First-principles data

HSE06 with spin–orbit coupling run on gamma-InSe (R3m), electrons finished: Seebeck coefficient at 300 K (doping 1e+18 per cm³) = -231 μV/K, Seebeck coefficient at 300 K (doping 1e+19 per cm³) = -81 μV/K, Seebeck coefficient at 300 K (doping 1e+20 per cm³) = -22 μV/K
r2SCAN run on Ti6FeZn2 (P-62m) finished: mean Bader charge (Ti) = 0.90 e, mean Bader charge (Fe) = -2.26 e, mean Bader charge (Zn) = -1.58 e